DFT results

crystal & symmetry & method & remark & result \\
\hline
V$_3$MoRu$_2$ & Cmmm & r²SCAN & - & EFG V$_{zz}$ (Mo) 2.76 ×10²¹ V/m²; EFG asymmetry (Mo) 0.02; magnitude of C$_Q$(Mo) 1.47 MHz; highest Mo NQR frequency 0.440 MHz \\
As$_{16}$Ge$_{15}$Te$_{69}$ glass & - & r²SCAN+rVV10 & a learned potential made the glass; this method failed its lab check; its conductivities tend to be low & thermal conductivity at 300 K from Allen-Feldman theory 0.128 W/m-K; thermal diffusivity at 300 K 0.109 mm²/s \\